Task: estimate the r2SCAN result for Nb₃Ru₃Ir₂ (space group Pmmm, orthorhombic).
Answer: energy above hull 41 meV/atom, cohesive energy 6.96 eV/atom, states at Fermi level 0.61 per eV per atom, unenhanced Sommerfeld coefficient 11.44 mJ/(mol K²), density 13.11 g/cm³ and formation energy with spin-orbit coupling -0.406 eV/atom